First-principles data

Fe₄PtNi₃ in P4/mmm by r²SCAN (remark: another spin order may be lower) => magnetic moment per formula unit 13.77 μB
Ti₂FeRu₄RhB₂ in P2/m by r²SCAN => magnetic moment per formula unit 0.23 μB
ZnP₄ in P4₁2₁2 by r2SCAN+rVV10 => magnetic moment per formula unit 0.00 μB
Ba3Ti2Nb2O12 in R3m by HSE => magnetic moment per formula unit 0.00 μB
L12 TmIn₃ by GGA-PBEsol (remark: other calculations of this phase find no net moment) => magnetic moment per formula unit 1.23 μB
C₄P₂F₁₂ in P2₁/c by r2SCAN+rVV10 => magnetic moment per formula unit 0.00 μB
Cs2LiVO4 in Cmc21 by r²SCAN => magnetic moment per formula unit 0.00 μB
LaSmSiO₅ in P2₁/c by r²SCAN (remark: 4f moments left out) => magnetic moment per formula unit 0.00 μB
FeCoAl3 in P4/mmm by r²SCAN => magnetic moment per formula unit 0.00 μB
BiTeI in P3m1 by r²SCAN => magnetic moment per formula unit 0.00 μB
Co₅SnAs₂ in Immm by GGA-PBEsol (remark: another spin order may be lower) => magnetic moment per formula unit 0.59 μB
NaNd(SeO4)2 in P-1 by r²SCAN (remark: 4f moments left out) => magnetic moment per formula unit 0.00 μB
Ta₂VO₇ in Cmmm by r2SCAN+U+rVV10 (remark: the magnetic order is undecided) => magnetic moment per formula unit 0.00 μB
NaZr₂N₃ in P3̄m1 by r²SCAN => magnetic moment per formula unit 0.00 μB
PbSO₃ in P2₁/m by r2SCAN+rVV10 => magnetic moment per formula unit 0.00 μB
VMoO₅ in P4/n by r²SCAN => magnetic moment per formula unit 0.00 μB
MnVF₅·2H₂O in Imma by r2SCAN+U => magnetic moment per formula unit 0.00 μB
CuScO₃ in P6₃/mmc by r2SCAN+rVV10 => magnetic moment per formula unit 0.26 μB
Rh₂ZnH₂ in Imm2 by GGA-PBEsol => magnetic moment per formula unit 0.00 μB
SrCo₂F₆ in P3̄1m by r2SCAN+U => magnetic moment per formula unit 6.00 μB
Sc5Ru in C2/m by r²SCAN => magnetic moment per formula unit 0.00 μB
Cs₂PbF₆ in P3̄m1 by r2SCAN0 => magnetic moment per formula unit 0.00 μB
Mn₃Al in P2₁ by r²SCAN => magnetic moment per formula unit 0.00 μB
NaNiHf2F11 in C2/m by r²SCAN (remark: another spin order may be lower) => magnetic moment per formula unit 2.00 μB
Y₆FeAs₂ in P6̄2m by GGA-PBEsol => magnetic moment per formula unit 0.09 μB
Sr2MgAl2 in Immm by r²SCAN => magnetic moment per formula unit 0.27 μB
La₄ThBi₅ in I4/m by r2SCAN+rVV10 => magnetic moment per formula unit 0.00 μB
CdZnTe2 in Pna21 by r2SCAN+rVV10 => magnetic moment per formula unit 0.00 μB
Nd₂ZnO₄ in Pmm2 by r²SCAN (remark: 4f moments left out) => magnetic moment per formula unit 0.00 μB
Y₂Fe₁₄B in P4₂/mnm by r²SCAN => magnetic moment per formula unit 33.08 μB
V₂GaCl₆ in C2/m by N12 (remark: other calculations of this phase find no net moment) => magnetic moment per formula unit 5.00 μB
Ti₅RhCo₄ in P4/mmm by WC (remark: other calculations of this phase find no net moment) => magnetic moment per formula unit 2.53 μB